Simulation summary

rhombohedral CaPu2F7 (R-3m); DFT-r2SCAN; magnetisation: 0.80 T; spin polarisation at Fermi level: 100 %